Simulation summary

NbInO3 in Pca21 / r²SCAN / mass density: 5.65 g cm⁻³ / energy above the lowest-energy combination of other phases: 22 meV/atom / cohesive energy of the solid: 5.80 eV atom⁻¹
ZnCoCm2O6 in R-3 / r²SCAN+U / Cm 5f PDOS per atom integrated over occupied states: 7.1 / ε_5f − E_VBM (Cm, occupied states): -0.86 eV / 2p orbital population per O atom (occupied states): 4.9 / occupied O 2p band center relative to the valence band maximum: -2.68 eV
Ag2P2O7 in C2/c / r²SCAN / ⟨q_Bader⟩(Ag): 1.15 e / ⟨q_Bader⟩(P): 3.85 e / ⟨q_Bader⟩(O): -1.43 e
ULi2I6 in P-31c / r²SCAN+rVV10 / electron effective mass m_n* (density of states): 14 m₀ / conduction-band effective DOS at 300 K: 1.3e+21 per cm³ / CB1–CB2 separation within the CBM spin channel: 0.00 eV / m_h*: 17 m₀ / density-of-states mass m_d* for holes: 8.9 m₀ / 300 K effective density of valence-band states N_V: 6.7e+20 per cm³
CsLiSO4 (lithium caesium sulphate) in Pnma, interstitial lithium (Li_{i}) / r²SCAN with HSE06 band edges (remark: further charges may be stable; The perfect crystal gains by a distortion that a defect or a carrier set off in another calculation, so it is probably unstable at 0 K, and these numbers are for the undistorted form) / zero-phonon line for hole capture in charge state 0: 5.65 eV / reorganization energy for hole capture by the q = 0 defect: 3.64 eV / average phonon energy for hole capture in charge state 0: 59 meV / lower bound on the HR factor for hole capture at charge 0: 61.3 / crossing-point barrier for nonradiative multiphonon hole capture by the center in charge state 0: 0.28 eV / peak emission energy E_em for hole capture at charge 0 (if radiative): 2.01 eV
P63/mmc PdTe(10-10) on F-43m BAs(110) / r²SCAN+rVV10 with HSE06 band edges (remark: this method failed a lab check: a barrier's change between two metals on one substrate) / Schottky barrier height for electrons: 1.45 eV / Schottky barrier height for holes: 0.308 eV
SiGe (110) grown on BAs (110) / r²SCAN+rVV10 / work of interfacial separation: 2.01 J/m^2 / shortest distance across the interface: 2.02 Å / interface dipole: -0.603 eV
CdCu4Yb in F-43m, (110)-oriented surface, top layer YbCu2Cd, then 2 Cu and, on the other side, top layer 2 Cu, then YbCu2Cd / r²SCAN / mean surface energy γ: 1.45 J/m^2 / azimuthally averaged mean surface stress (tensile > 0): 0.7 N/m